Computed values

When Mn2CoGa3 (P4/mmm, tetragonal) is calculated with r2SCAN, the cell volume per atom is 13.3 A^3/atom.
We ran r²SCAN+U on MgZnNiF6 (P-31c, trigonal) and found that its shear modulus G is 49.3 GPa, its E is 129 GPa, its Poisson ratio (ν) is 0.31, its density is 4.43 g/cm³, its incompressibility K is 110 GPa and its universal elastic anisotropy index is 0.40.
We ran HSE06 + SOC on holes in the valence band of Sr2Bi2O2S3 (C2/m, monoclinic) and found that its maximum power factor per unit relaxation time (PF/τ) at room temperature is 7.7 ×10¹⁰ W/(m K² s), its maximum power factor per unit relaxation time (PF/τ) at 600 K is 24 ×10¹⁰ W/(m K² s) and its maximum power factor per unit relaxation time (PF/τ) at 900 K is 42 ×10¹⁰ W/(m K² s).
We ran r²SCAN+rVV10 with HSE06 band edges on the ruthenium(10-11)/monolayer α-In2Se3 (tetrahedral indium down) junction (remark: the sheet didn't stay whole; this method failed a lab check: a barrier's change between two contacts, against spectra) and found that its Schottky barrier height for electrons is 0.35 eV and its Schottky barrier height for holes is 1.187 eV.
When Sn2O(C4O4)·H2O (C2/m) is calculated with r²SCAN+rVV10, the elastic constant C11 is 35.7 GPa, the elastic constant C12 is 7.9 GPa, the elastic constant C13 is 13.7 GPa, the elastic constant C22 is 118 GPa, the elastic constant C23 is 48.7 GPa and the elastic constant C33 is 101 GPa.
We ran vdW-DF2 on NiPt3Si8 (Pm-3m, cubic) (remark: without LO-TO splitting) and found that its highest Γ-point phonon frequency is 352 cm⁻¹.
We ran PBEsol+DMFT at 600 K with a fixed double counting, paramagnetic on La2Mn3Cu9As7 (P-6, hexagonal) and found that its DMFT bandgap E_g in the PM phase is 0.0 eV, its largest instantaneous local magnetic moment along one axis from DMFT is 3.92 μB and its largest PM-state long-lived site magnetic moment along one axis calculated with DMFT is 3.82 μB.
We ran r2SCAN on Y2Pt2Ga3 (C2/m, monoclinic) and found that its Re ε_r at 633 nm wavelength is -4.3 and its ε″(633 nm) is 17.
When Sr2MnPt3Ga4 (P-4m2, tetragonal) is calculated with r2SCAN, the magnitude of C_Q(Mn) is 12.2 MHz and the highest-frequency Mn NQR line is 3.57 MHz.
We ran AM05 on Li2GeSe2Te (Imm2, orthorhombic) (+1.5% biaxial strain in the (001) plane) and found that its strain energy per atom is 1.298 meV per atom and its avg. in-plane stress (+ = tension) is 0.570 GPa.
When La6Ga2ON (Fm-3m, cubic) is calculated with r²SCAN+rVV10, the imaginary part of the interband dielectric function at 3 eV is 6.5 and the imaginary part of the interband dielectric function at 5 eV is 7.9.
When RbBrF2 (P6_3/mmc, hexagonal) is calculated with HISS, the electron band mass is 0.89 m₀.
When the Cr3N2 (01-12) surface (R-3c, rhombohedral) is calculated with r2SCAN, the specific surface energy is 1.67 J/m2.
We ran HSE06 on the Fe2Co3Ga (10-10) surface (P-3m1, trigonal) (6.9 Å film) and found that its DOS near E_F (about ±0.2 eV) is 0.162 states/eV per atom and its maximum local spin moment is 3.433 μB.
We ran r²SCAN+SOC on Ba4Zn6TlGaSn8 (I-42m, tetragonal) and found that its DOS near E_F (about ±0.4 eV) is 0.257 states/eV per atom.
When alpha-AgSO4 (C2/c, monoclinic) is calculated with r2SCAN, the cell volume per atom is 13.1 A^3/atom.